DFT-r2SCAN predicts that GePPd₄ in Pnma, No. 62 has a D(E_F) of 0.29 per eV per atom.